r²SCAN+rVV10 predicts that CsPt4Cd2In5 [P4/nmm] has a unit-cell volume of 562.6 Å³ and a number of formula units Z of 2.
MACE-MPA-0 (machine-learned potential) gives orthorhombic tridymite (SiO2) [C2221] a volume of the unit cell (24 atoms) of 379.2 Å³.
DFT-r2SCAN predicts that Ti4MoRe5 [P4/mmm] has a unit cell volume (10 atoms) of 150.1 Å³ and a volume per atom of 15.01 Å³.
rigid-ion Morse (force field) gives Sn2GeSiO8 [P3m1] a unit cell volume of 280.4 Å³ and a number of atoms in the cell of 12.
optPBE-vdW gives Bi3InSe3Te3 [R3m] a unit cell volume (hexagonal axes, 30 atoms) of 978.5 Å³.
PET-OMat-S (machine-learned potential) gives magnesium sesquicarbide [Pnnm] a unit-cell volume (10 atoms) of 128.6 Å³.
DFT-PBE predicts that AlInPAs [Pm] has a unit cell volume of 198.2 Å³, a number of formula units Z of 2 and a volume per atom of 24.78 Å³.
DFT-PBEsol gives Zn2BiSbO6 [R-3] a cell volume V (hexagonal axes) of 393.7 Å³, a number of formula units Z of 3 and a volume per atom of 13.12 Å³.
optPBE-vdW predicts that KLiSe [P-6m2] has a unit cell volume (Z = 1) of 79.25 Å³ and a volume per atom of 26.42 Å³.
GAM gives Ir2Pt5Ge3Si5 [R3m] a conventional cell volume (hexagonal axes) of 761.7 Å³, a number of atoms in the cell of 45 and a volume per atom of 16.93 Å³.
MACE-MPA-0 (machine-learned potential) predicts that 3R-calcium digermanide has a volume of the conventional unit cell (hexagonal axes) of 216.4 Å³, a number of atoms in the cell of 9 and a volume per atom of 24.05 Å³.
DFT-PBE gives ScIr2Ga [Fm-3m] a unit-cell volume (Z = 4) of 245.3 Å³.